Simulation summary

With r²SCAN+rVV10, we obtain for LiZrNSe [No. 59] a volume of the unit cell (Z = 2) of 136.6 Å³.

With PET-OMat-S (machine-learned potential), we obtain for intermetallic InSnBi [No. 70] a volume of the unit cell (48 atoms) of 1466 Å³ and a volume per atom of 30.55 Å³.

With MACE-MPA-0 (machine-learned potential), we obtain for PbSiO₄ [No. 109] a volume of the unit cell (24 atoms) of 275.5 Å³ and a volume per atom of 11.48 Å³.

With r²SCAN+rVV10, we obtain for thallium magnesium chloride (Tl₂MgCl₄) [No. 121] a volume of the unit cell (14 atoms) of 398.0 Å³.

With r2SCAN, we obtain for intermetallic Zn₄InGaMg₂ [No. 2] a volume of the unit cell of 143.1 Å³, a number of formula units Z of 1 and a volume per atom of 17.89 Å³.

Calculations on Ag₂CdSnSe₂S₂ [No. 5] with HSEsol yield a volume of the unit cell of 405.6 Å³ and a number of atoms in the cell of 16.

Calculations on Tl2Pt2O7 [Fd-3m] with r²SCAN+rVV10 yield a volume of the unit cell of 1047 Å³, a number of atoms in the cell of 88 and a volume per atom of 11.90 Å³.

Calculations on Ti5Ir [Cmmm] with r²SCAN+SOC yield a volume of the unit cell (Z = 2) of 191.7 Å³.

With MS1, we obtain for Ti₄AuAsO₂ [No. 187] a volume of the unit cell (8 atoms) of 106.1 Å³ and a volume per atom of 13.26 Å³.

Calculations on Sr₄C₂₆O₃(CO₃) [No. 150] with r²SCAN+rVV10 yield a volume of the unit cell (74 atoms) of 859.1 Å³.

Calculations on Ga₄AlBP₆ [No. 156] with r2SCAN yield a volume of the unit cell of 226.8 Å³ and a number of formula units Z of 1.

With PBEsol, we obtain for intermetallic ZrTa₇Co₂Ni₂ [No. 35] a volume of the unit cell of 369.7 Å³, a number of atoms in the cell of 24 and a volume per atom of 15.40 Å³.

Calculations on Pa₂SbTe [No. 194] with r²SCAN+rVV10 yield a volume of the unit cell (Z = 2) of 233.3 Å³.

With LDA, we obtain for Ni3In [Pm-3m] a volume of the unit cell (4 atoms) of 48.64 Å³ and a volume per atom of 12.16 Å³.

With PET-OMat-S (machine-learned potential), we obtain for ZrSi4C5 [R3m] a volume of the unit cell (hexagonal axes, Z = 3) of 349.4 Å³ and a volume per atom of 11.65 Å³.

With PET-MAD-S 1.6 (machine-learned potential), we obtain for intermetallic HgPdAu₆ [No. 139] a volume of the unit cell of 284.0 Å³ and a number of atoms in the cell of 16.

Calculations on Zn2SnTe4 [Pmn21] with r²SCAN+rVV10 yield a volume of the unit cell of 444.5 Å³ and a number of atoms in the cell of 14.

Calculations on NiTe5 [P2/m] with r2SCAN yield a volume of the unit cell (Z = 1) of 173.3 Å³.

Calculations on Ti2WS2Se4 [P3m1] with rev-vdW-DF2 yield a volume of the unit cell (Z = 1) of 189.7 Å³.

With LDA, we obtain for Mg6NiGa2 [P-62m] a volume of the unit cell of 165.4 Å³ and a number of formula units Z of 1.

With r²SCAN+D3(BJ), we obtain for Cs₃H₂F [No. 71] a volume of the unit cell (Z = 2) of 354.1 Å³.

With r2SCAN, we obtain for yttrium zirconium nitride (YZr₃N₄) [No. 166] a volume of the unit cell (hexagonal axes, 24 atoms) of 302.2 Å³.

Calculations on FePd3 [P63/mmc] with r2SCAN yield a volume of the unit cell (Z = 2) of 115.1 Å³ and a volume per atom of 14.39 Å³.

With r²SCAN+U, we obtain for cesium silver manganese fluoride (Cs₂AgMnF₆) [No. 139] a volume of the unit cell (Z = 2) of 349.2 Å³.